{"formula": "La3Pt2P4", "sg": "C2/m", "xc": "r2SCAN", "optical reflectivity R at 450 nm [%]": 39, "optical reflectivity R at 550 nm [%]": 39, "optical reflectivity R at 633 nm [%]": 44, "optical reflectivity R at 650 nm [%]": 45}